We ran r²SCAN on the 119Sn Mössbauer spectrum of AuHf6Sn (space group Pm-3) and found that its Sn isomer shift relative to CaSnO3 or SnO2 is 1.47 mm/s and its electric quadrupole splitting at the tin nucleus is 0.00 mm/s.
We ran r²SCAN on the 119Sn Mössbauer spectrum of Nb4SnTa (space group C2/m) and found that its Sn isomer shift relative to CaSnO3 or SnO2 is 1.48 mm/s, its electric quadrupole splitting at the tin nucleus is 0.52 mm/s, its zz component of the Sn electric-field-gradient tensor in its principal axis system is -6.25 ×10²¹ V/m² and its EFG asymmetry (Sn) is 0.06.